Computed values

Ta4Nb7 (P-1, triclinic) by DFT (r2SCAN) (remark: metallic, and in good metals electrons carry most of the heat) -> bulk/shear modulus ratio 4.14, longitudinal wave speed cL 4.61 km s⁻¹, transverse elastic wave velocity vt 1.97 km s⁻¹, average elastic wave velocity vm 2.23 km s⁻¹, Debye temperature θD 253 K, minimum lattice thermal conductivity κ_min 0.69 W/m·K
indium(II) sulfide (InS) (R-3m, rhombohedral) by r2SCAN+rVV10 -> bulk/shear modulus ratio 1.85, longitudinal wave speed cL 3.43 km s⁻¹, transverse elastic wave velocity vt 1.92 km s⁻¹, average elastic wave velocity vm 2.14 km s⁻¹, Debye temperature θD 214 K, minimum lattice thermal conductivity κ_min 0.46 W/m·K
hexagonal moly disilicide by DFT (r2SCAN) -> bulk/shear modulus ratio 1.34, longitudinal wave speed cL 8.35 km s⁻¹, transverse elastic wave velocity vt 5.10 km s⁻¹, average elastic wave velocity vm 5.64 km s⁻¹, Debye temperature θD 708 K, minimum lattice thermal conductivity κ_min 1.8 W/m·K [expt.: MoSi2 (I4/mmm): Debye temperature 684 K]
CoNi2Sb6 (P-31m, trigonal) by DFT (r2SCAN) (remark: metallic, and in good metals electrons carry most of the heat) -> bulk/shear modulus ratio 1.42, longitudinal wave speed cL 4.89 km s⁻¹, transverse elastic wave velocity vt 2.95 km s⁻¹, average elastic wave velocity vm 3.26 km s⁻¹, Debye temperature θD 353 K, minimum lattice thermal conductivity κ_min 0.79 W/m·K
La3Mg7Zn4 (C2/m, monoclinic) by DFT (r2SCAN) (remark: metallic, and in good metals electrons carry most of the heat) -> bulk/shear modulus ratio 2.20, longitudinal wave speed cL 4.20 km s⁻¹, transverse elastic wave velocity vt 2.23 km s⁻¹, average elastic wave velocity vm 2.50 km s⁻¹, Debye temperature θD 259 K, minimum lattice thermal conductivity κ_min 0.58 W/m·K
CuCd2GaTe4 (I-42m, tetragonal) by r2SCAN+rVV10 -> bulk/shear modulus ratio 2.63, longitudinal wave speed cL 3.54 km s⁻¹, transverse elastic wave velocity vt 1.78 km s⁻¹, average elastic wave velocity vm 2.00 km s⁻¹, Debye temperature θD 190 K, minimum lattice thermal conductivity κ_min 0.40 W/m·K
Tb3CuSnS7 (P63) by DFT (r2SCAN) -> bulk/shear modulus ratio 2.11, longitudinal wave speed cL 4.31 km s⁻¹, transverse elastic wave velocity vt 2.32 km s⁻¹, average elastic wave velocity vm 2.59 km s⁻¹, Debye temperature θD 278 K, minimum lattice thermal conductivity κ_min 0.65 W/m·K
Ba6PdPt (P-31c) by DFT (r2SCAN) (remark: metallic, and in good metals electrons carry most of the heat) -> bulk/shear modulus ratio 1.79, longitudinal wave speed cL 2.29 km s⁻¹, transverse elastic wave velocity vt 1.29 km s⁻¹, average elastic wave velocity vm 1.44 km s⁻¹, Debye temperature θD 116 K, minimum lattice thermal conductivity κ_min 0.20 W/m·K
ZrMn6Si6 (P6/mmm, hexagonal) by DFT (r2SCAN) (remark: metallic, and in good metals electrons carry most of the heat) -> bulk/shear modulus ratio 1.32, longitudinal wave speed cL 7.76 km s⁻¹, transverse elastic wave velocity vt 4.77 km s⁻¹, average elastic wave velocity vm 5.26 km s⁻¹, Debye temperature θD 666 K, minimum lattice thermal conductivity κ_min 1.7 W/m·K
Bi2Sn3Te6 (R-3m, rhombohedral) by r2SCAN+rVV10 -> bulk/shear modulus ratio 1.55, longitudinal wave speed cL 3.10 km s⁻¹, transverse elastic wave velocity vt 1.83 km s⁻¹, average elastic wave velocity vm 2.02 km s⁻¹, Debye temperature θD 188 K, minimum lattice thermal conductivity κ_min 0.36 W/m·K
MgW2Ir3 (P4/mmm, tetragonal) by DFT (r2SCAN) (remark: metallic, and in good metals electrons carry most of the heat) -> bulk/shear modulus ratio 1.67, longitudinal wave speed cL 4.98 km s⁻¹, transverse elastic wave velocity vt 2.87 km s⁻¹, average elastic wave velocity vm 3.19 km s⁻¹, Debye temperature θD 386 K, minimum lattice thermal conductivity κ_min 0.98 W/m·K
Ag4GaAl7 (P-3m1) by DFT (r2SCAN) (remark: metallic, and in good metals electrons carry most of the heat) -> bulk/shear modulus ratio 3.10, longitudinal wave speed cL 4.86 km s⁻¹, transverse elastic wave velocity vt 2.31 km s⁻¹, average elastic wave velocity vm 2.59 km s⁻¹, Debye temperature θD 304 K, minimum lattice thermal conductivity κ_min 0.81 W/m·K
Ba2InSn2 (C2/m) by DFT (r2SCAN) (remark: metallic, and in good metals electrons carry most of the heat) -> bulk/shear modulus ratio 1.64, longitudinal wave speed cL 3.15 km s⁻¹, transverse elastic wave velocity vt 1.83 km s⁻¹, average elastic wave velocity vm 2.03 km s⁻¹, Debye temperature θD 183 K, minimum lattice thermal conductivity κ_min 0.35 W/m·K
Ti3CuGa2 (Cmmm, orthorhombic) by DFT (r2SCAN) (remark: metallic, and in good metals electrons carry most of the heat) -> bulk/shear modulus ratio 1.90, longitudinal wave speed cL 5.83 km s⁻¹, transverse elastic wave velocity vt 3.24 km s⁻¹, average elastic wave velocity vm 3.61 km s⁻¹, Debye temperature θD 434 K, minimum lattice thermal conductivity κ_min 1.1 W/m·K
Mg3Au5 (Cmmm, orthorhombic) by DFT (r2SCAN) (remark: metallic, and in good metals electrons carry most of the heat) -> bulk/shear modulus ratio 3.95, longitudinal wave speed cL 3.36 km s⁻¹, transverse elastic wave velocity vt 1.46 km s⁻¹, average elastic wave velocity vm 1.65 km s⁻¹, Debye temperature θD 189 K, minimum lattice thermal conductivity κ_min 0.52 W/m·K
La2IrAl3 (P6_3/mmc, hexagonal) by DFT (r2SCAN) (remark: metallic, and in good metals electrons carry most of the heat) -> bulk/shear modulus ratio 2.22, longitudinal wave speed cL 4.23 km s⁻¹, transverse elastic wave velocity vt 2.25 km s⁻¹, average elastic wave velocity vm 2.51 km s⁻¹, Debye temperature θD 270 K, minimum lattice thermal conductivity κ_min 0.63 W/m·K
CuInZrTe2Se (Cmcm, orthorhombic) by r2SCAN+rVV10 -> bulk/shear modulus ratio 1.45, longitudinal wave speed cL 3.46 km s⁻¹, transverse elastic wave velocity vt 2.07 km s⁻¹, average elastic wave velocity vm 2.29 km s⁻¹, Debye temperature θD 233 K, minimum lattice thermal conductivity κ_min 0.49 W/m·K
LaWBO6 (P2_1, monoclinic) by DFT (r2SCAN) -> bulk/shear modulus ratio 2.85, longitudinal wave speed cL 5.18 km s⁻¹, transverse elastic wave velocity vt 2.53 km s⁻¹, average elastic wave velocity vm 2.84 km s⁻¹, Debye temperature θD 362 K, minimum lattice thermal conductivity κ_min 1.0 W/m·K
Ca2Pt6P (C2/m) by DFT (r2SCAN) (remark: metallic, and in good metals electrons carry most of the heat) -> bulk/shear modulus ratio 3.16, longitudinal wave speed cL 4.09 km s⁻¹, transverse elastic wave velocity vt 1.93 km s⁻¹, average elastic wave velocity vm 2.17 km s⁻¹, Debye temperature θD 249 K, minimum lattice thermal conductivity κ_min 0.66 W/m·K
FeCoB2 (Pmc2_1, orthorhombic) by DFT (r2SCAN) (remark: metallic, and in good metals electrons carry most of the heat) -> bulk/shear modulus ratio 1.80, longitudinal wave speed cL 8.16 km s⁻¹, transverse elastic wave velocity vt 4.61 km s⁻¹, average elastic wave velocity vm 5.13 km s⁻¹, Debye temperature θD 771 K, minimum lattice thermal conductivity κ_min 2.5 W/m·K
YCuAl11 (C2/m, monoclinic) by DFT (r2SCAN) (remark: metallic, and in good metals electrons carry most of the heat) -> bulk/shear modulus ratio 2.96, longitudinal wave speed cL 6.18 km s⁻¹, transverse elastic wave velocity vt 2.98 km s⁻¹, average elastic wave velocity vm 3.35 km s⁻¹, Debye temperature θD 390 K, minimum lattice thermal conductivity κ_min 1.0 W/m·K
Co3FeS8 (R-3) by DFT (r2SCAN) (remark: metallic, and in good metals electrons carry most of the heat) -> bulk/shear modulus ratio 1.54, longitudinal wave speed cL 6.87 km s⁻¹, transverse elastic wave velocity vt 4.05 km s⁻¹, average elastic wave velocity vm 4.49 km s⁻¹, Debye temperature θD 556 K, minimum lattice thermal conductivity κ_min 1.4 W/m·K
Sr3Ni2Zn4 (C2/m) by DFT (r2SCAN) (remark: metallic, and in good metals electrons carry most of the heat) -> bulk/shear modulus ratio 2.73, longitudinal wave speed cL 3.51 km s⁻¹, transverse elastic wave velocity vt 1.74 km s⁻¹, average elastic wave velocity vm 1.95 km s⁻¹, Debye temperature θD 205 K, minimum lattice thermal conductivity κ_min 0.48 W/m·K
La2CuPtO6 (C2/m, monoclinic) by DFT (r2SCAN) -> bulk/shear modulus ratio 4.29, longitudinal wave speed cL 4.89 km s⁻¹, transverse elastic wave velocity vt 2.06 km s⁻¹, average elastic wave velocity vm 2.33 km s⁻¹, Debye temperature θD 298 K, minimum lattice thermal conductivity κ_min 0.93 W/m·K